{"compound": "S7 Se1 W2 Zr2", "space_group": "P3m1", "method": "GFN1-xTB (tight binding)", "remark": "doubtful: it relaxed to a cell whose proportions differ from the given one's by over 8%", "conventional cell volume (12 atoms) [Å³]": 232.0, "volume per atom [Å³]": 19.33}
{"compound": "Ni2 Pt1", "space_group": "Cmcm", "method": "MEAM (force field)", "unit cell volume (12 atoms) [Å³]": 147.7}
{"compound": "B3P", "space_group": "Pa-3", "method": "r²SCAN", "unit cell volume [Å³]": 380.2, "number of formula units Z": 8, "volume per atom [Å³]": 11.88}
{"compound": "Mn2 O6 Ti1 V1", "space_group": "Pc", "method": "r²SCAN", "conventional cell volume (20 atoms) [Å³]": 200.8}
{"compound": "Mo1 O48 Sc24 Y7", "space_group": "R-3", "method": "r²SCAN", "cell volume V (hexagonal axes) [Å³]": 3007, "number of atoms in the cell": 240, "volume per atom [Å³]": 12.53}
{"compound": "Gd2 S5 Sn1", "space_group": "Pbam", "method": "r2SCAN+rVV10", "unit cell volume [Å³]": 335.2, "number of atoms in the cell": 16, "volume per atom [Å³]": 20.95}
{"compound": "P1 S4 Zn2", "space_group": "I-42m", "method": "GGA-PBEsol", "unit cell volume (14 atoms) [Å³]": 276.2}
{"compound": "Cs2PuO4", "space_group": "I4/mmm", "method": "r²SCAN", "conventional cell volume (14 atoms) [Å³]": 285.3}
{"compound": "CeRuSi3", "space_group": "I4mm", "method": "r²SCAN", "cell volume V [Å³]": 174.9, "number of atoms in the cell": 10}
{"compound": "Al2 B3 N5", "space_group": "I-4m2", "method": "r²SCAN", "conventional cell volume (Z = 2) [Å³]": 151.2}
{"compound": "clausthalite (PbSe)", "method": "r²SCAN", "cell volume V [Å³]": 234.9, "number of formula units Z": 4}
{"compound": "Pt3CdAg", "space_group": "P2/m", "method": "LDA", "cell volume V [Å³]": 155.5, "number of atoms in the cell": 10}